First-principles data

According to HSE06, MgTiO(BO₃) (space group P2₁/c) has a calculated energy band gap of 2.91 eV. At the r2SCAN+U level, ZnFe2Mo2O10 (space group P3m1) shows a highest magnetic moment on any atom of 3.77 μB, a magnetisation μ_0M of 0.00 T and an energy by which FM order is favored over the best competing order of -250 meV per magnetic atom. According to r2SCAN, ZrTi₅Co₄ (space group P4/mmm) has a ρλ along the worst axis of 19.3 ×10⁻¹⁶ Ω m² and a current spin polarisation P of 39 %. According to HSE06, I_Te in BaAl₂Te₄ (space group P4/nbm) (remark: further charges may be stable) has an ε(+1/0) − E_v of 2.20 eV and an E_c − ε(+1/0) of 0.05 eV. At the HSE06 level, interstitial As in InAsS3 (space group Pnma) shows an ε(+3/+1) − E_v of 1.59 eV and an E_c − ε(+3/+1) of 0.07 eV. According to HSE06+SOC, the GaAs₁₋ₓSbₓ (x = 0.875)–gallium antimonide heterointerface, pseudomorphic on GaAs₀.₁₂₅Sb₀.₈₇₅(001) has a conduction band offset (GaSb relative to GaAs₀.₁₂₅Sb₀.₈₇₅) of 0.171 eV, a valence band offset (GaAs₀.₁₂₅Sb₀.₈₇₅ relative to GaSb) of -0.100 eV, a calculated bandgap of GaAs₀.₁₂₅Sb₀.₈₇₅ of 0.570 eV and a calculated bandgap of GaSb of 0.640 eV. According to HSEsol, Ag₁₆ScIn₇Al₈Se₃₂ (space group I4̄) has an atomic volume of 25.5 Å³ per atom. At the HSEsol level, AuCu₂PSe₄ (space group I4̄2m) shows an atomic volume of 21.0 Å³ per atom. At the r2SCAN level, CaCuW2O8 (space group P-1) shows an E above hull of 40 meV atom⁻¹, an E_coh per atom of 6.02 eV/atom, a density of 6.59 g/cm³ and a formation energy with SOC of -2.288 eV/atom. According to r2SCAN+rVV10, Sr₃Er₂UAs₆ (space group C2/m) (remark: 4f levels left out) has an E above hull of 36 meV atom⁻¹, a density of 6.66 g/cm³ and a formation energy with SOC of -1.442 eV/atom. According to HSE06, the (010) surface of BaFeN2 (space group Cmce) (ending in Ba over 2 N, from the bulk band edges) (remark: The ionisation energy lies outside the usual range, so it may be wrong) has a surface ionization potential of 1.71 eV. At the r2SCAN level, BaSr₂In₉ (space group R3̄m) shows a colour parameter L* of 87, a CIELAB a* of 0.00, a b* coordinate in CIELAB colour space of 3 and a CIELAB chroma C* of 3. According to r2SCAN, Na2NpGeO6 (space group P42/m) has a μ_Np of 0.84 μB. According to r2SCAN+SOC, p-type transport in Ca₅Nb₄O₁₅ (space group P3̄m1) has a peak τ-scaled power factor σS²/τ at 300 K of 14 ×10¹⁰ W/(m K² s), a peak τ-scaled power factor σS²/τ at 600 K of 27 ×10¹⁰ W/(m K² s) and a peak τ-scaled power factor σS²/τ at 900 K of 32 ×10¹⁰ W/(m K² s). According to r2SCAN, MoP (space group I41md) has a resistivity ρ at 300 K of 28.0 micro-ohm cm. At the r2SCAN+SOC level, Ba₂TeSe (space group R3̄m) shows a ratio of a-axis electrical conductivity to relaxation time at 900 K without doping of 0.00013 ×10¹⁸ per Ω m s and an undoped electrical conductivity over relaxation time along the c axis at 900 K of 0.00011 ×10¹⁸ per Ω m s. At the vdW-DF3-opt2 level, zinc-blende InSb shows an elastic tensor component C33 of 56.4 GPa, an elastic tensor component C44 of 25.6 GPa and an elastic tensor component C66 of 25.6 GPa. Measurements on InSb (F-43m) find a C44 of 30.27 GPa. At the r2SCAN level, Cu₂CrTi₃S₈ (space group R3̄m) (remark: metallic, and in good metals electrons carry most of the heat) shows a Pugh's ductility index (B/G) of 2.30, a longitudinal wave velocity of 6.28 km s⁻¹, a shear-wave speed c_s of 3.29 km s⁻¹, an average acoustic velocity of 3.68 km s⁻¹, a θ_D of 421 K and a minimal lattice thermal conductivity (k_min) of 1.1 W/(m K). According to HSE06, K₂LaSmS₄ (space group P2/m) (remark: 4f levels left out) has a calculated E_g (direct) of 3.30 eV. At the HSE06 level, the V_Sb-Te_Sb complex in cubic GaSb (remark: the host may rearrange around Te_Sb–v_Sb(+2); Te_Sb–v_Sb can rearrange into a lower defect) shows a net spin moment at charge +2 of 0 μB. At the r2SCAN+rVV10 level, C2/m TaSb2(10-1) on Fm-3m Ni(100), fit 2 shows an interfacial work of separation of 2.43 J m⁻², a shortest nearest-neighbor distance across the interface of 2.36 angstrom and a Φ(TaSb₂) − Φ(Ni) of -0.225 eV. According to r2SCAN+U, langasite-type Sr₃Fe₃SbSi₂O₁₄ has an electron effective mass along c of 3.0 m0. At the r2SCAN0 level, SiH4 (space group C2/c) (at 4 GPa) shows a calculated energy band gap of 6.86 eV. At the r2SCAN+U level, CsMoP₂O₇ (space group P2₁/c) shows an elastic shear modulus of 36.8 GPa, an E-modulus of 91.7 GPa, a Poisson's coefficient ν of 0.25, a density of 4.00 g/cm³, a bulk modulus of 59.4 GPa and a universal anisotropy of 1.2. At the r2SCAN level, BaLaAu10 (space group Pmmm) shows a σ_abs/V for a small spherical nanoparticle in water at λ = 400–700 nm of 27 μm²/μm³ and a σ_abs/V for a small spherical nanoparticle in water at λ = 700–1350 nm of 6.0 μm²/μm³. According to PBEsol, K₄TeSe (space group P4/mmm) (remark: doubtful) has a direction-averaged hole mass m_h (harmonic mean) of 2.342 m0. At the rVV10 level, Sr₃Bi₂O₄Te₂ (space group R3̄m) shows a direction-averaged hole mass m_h (harmonic mean) of 0.221 m0, a Hill shear modulus of 21.12 GPa, an isotropic Young's modulus in the Voigt–Reuss–Hill (VRH) scheme of 55.56 GPa, an elastic tensor component C11 of 104.8 GPa and an elastic tensor component C12 of 47.74 GPa. At the r2SCAN level, CuMn₂AlTe₄ (space group I4̄2m) shows a bulk modulus B of 47 GPa. According to r2SCAN+rVV10, P63/mmc WSe2(0001) on R-3m NaYS2(10-14) has an interfacial work of separation of 0.317 J m⁻², a shortest nearest-neighbor distance across the interface of 3.50 angstrom and an interfacial dipole of 0.0708 eV. According to r2SCAN, Nb₂Cr₃Mn (space group R3̄m) has a magnetisation μ_0M of 0.38 T and a P(E_F) of 32 %. At the r2SCAN level, Sr₃Zr₂O₇ (space group I4/mmm) shows a formation energy per atom of -3.45 eV/atom. According to r2SCAN, Ag₂P₃O₉ (space group P6₃/mcm) has a magnetisation μ_0M of 0.063 T and a P(E_F) of -96 %.